Calculated properties

Calculations on BiHAt<sub>2</sub> [No. 194] with r2SCAN+D3(BJ) yield a cell volume V of 239.0 Å³ and a number of formula units Z of 2.

Calculations on NaLiBe<sub>2</sub>P<sub>2</sub> [No. 164] with LC-ωPBE yield a cell volume V of 90.80 Å³ and a number of formula units Z of 1.

With r2SCAN+rVV10, we obtain for SnSb<sub>4</sub>Te<sub>7</sub> [No. 164] a cell volume V of 390.8 Å³ and a number of formula units Z of 1.

With r2SCAN, we obtain for Cs<sub>2</sub>SF<sub>6</sub> [No. 225] a cell volume V of 729.7 Å³, a number of formula units Z of 4 and a volume per atom of 20.27 Å³.

With PBE, we obtain for Sr<sub>2</sub>MgB<sub>2</sub>O<sub>6</sub> [No. 12] a cell volume V (Z = 2) of 257.3 Å³ and a volume per atom of 11.69 Å³.

Calculations on yttrium monoselenide [No. 221] with r2SCAN yield a cell volume V of 44.58 Å³ and a number of atoms in the cell of 2.

With MACE-MPA-0 (machine-learned potential), we obtain for Co2BeGa [Fm-3m] a cell volume V (Z = 4) of 166.9 Å³ and a volume per atom of 10.43 Å³.

Calculations on Rb<sub>3</sub>Hf<sub>3</sub>Ge<sub>3</sub>TaO<sub>16</sub> [No. 160] with r2SCANh yield a cell volume V (hexagonal axes, 78 atoms) of 1625 Å³.

Calculations on WMo<sub>15</sub> [No. 221] with PET-OMAD-S (machine-learned potential) yield a cell volume V of 245.7 Å³, a number of formula units Z of 1 and a volume per atom of 15.36 Å³.

Calculations on ZrPt<sub>3</sub> [No. 194] with r2SCAN+rVV10 yield a cell volume V (Z = 2) of 129.0 Å³ and a volume per atom of 16.12 Å³.

With r2SCAN+rVV10, we obtain for NbOBrF<sub>2</sub> [No. 4] a cell volume V of 224.1 Å³, a number of atoms in the cell of 10 and a volume per atom of 22.41 Å³.

Calculations on half-Heusler LiCdP [F-43m] with PBE yield a cell volume V of 229.9 Å³, a number of formula units Z of 4 and a volume per atom of 19.16 Å³.

Calculations on C4H20Cl6Ir2O6 [P-1] with PET-OMat-S+D3(BJ) (machine-learned potential) yield a cell volume V of 418.2 Å³ and a number of atoms in the cell of 38.

With PET-OMAD-S (machine-learned potential), we obtain for CaPb<sub>3</sub> [No. 221] a cell volume V of 115.0 Å³, a number of atoms in the cell of 4 and a volume per atom of 28.75 Å³.

With r2SCAN+SOC, we obtain for Mg<sub>3</sub>PtAl<sub>3</sub>Ge<sub>2</sub> [No. 189] a cell volume V (9 atoms) of 157.4 Å³.

With PET-OMat-S (machine-learned potential), we obtain for MnAg<sub>4</sub>Pt<sub>4</sub> [No. 8] a cell volume V of 293.0 Å³ and a number of atoms in the cell of 18.

With PET-MAD-S 1.6 (machine-learned potential), we obtain for Be<sub>2</sub>Ta [No. 191] a cell volume V (Z = 1) of 33.57 Å³ and a volume per atom of 11.19 Å³.

Calculations on BiSbTe<sub>2</sub>S [No. 160] with optB86b-vdW yield a cell volume V (hexagonal axes, 15 atoms) of 460.9 Å³.

Calculations on Ge<sub>7</sub>SnS<sub>4</sub>Se<sub>4</sub> [No. 65] with MACE-MPA-0 (machine-learned potential) yield a cell volume V (32 atoms) of 709.2 Å³.

Calculations on AuAgPd<sub>2</sub>In<sub>2</sub> [No. 187] with PET-OMat-S (machine-learned potential) yield a cell volume V of 110.0 Å³, a number of formula units Z of 1 and a volume per atom of 18.33 Å³.

Calculations on Cu<sub>6</sub>Zn<sub>2</sub>N [No. 225] with r2SCAN-L yield a cell volume V of 428.8 Å³ and a number of atoms in the cell of 36.

Calculations on Rb<sub>2</sub>AgH<sub>3</sub> [No. 14] with r2SCAN yield a cell volume V of 1113 Å³, a number of formula units Z of 8 and a volume per atom of 23.19 Å³.

With PET-OMat-S (machine-learned potential), we obtain for Sn<sub>5</sub>Ge<sub>2</sub>Si<sub>5</sub> [No. 156] a cell volume V (Z = 1) of 323.3 Å³.

Calculations on LaAu4 [I4/mmm] with MS-B86bl yield a cell volume V of 212.9 Å³, a number of formula units Z of 2 and a volume per atom of 21.29 Å³.